CsNaCaH4 (I4mm); PBEsol+D3(BJ); volume of the conventional unit cell 255.6 Å³; number of atoms in the cell 14
B$_{3}$PN$_{2}$ (#63); rVV10; volume of the conventional unit cell (Z = 4) 276.1 Å³
Sc$_{2}$Te$_{2}$ClI (#156); PET-OMAD-S+D3(BJ) (machine-learned potential); volume of the conventional unit cell 162.9 Å³; number of formula units Z 1; volume per atom 27.16 Å³
PdBr$_{4}$ (#109); GGA-PBEsol; volume of the conventional unit cell 513.0 Å³; number of formula units Z 4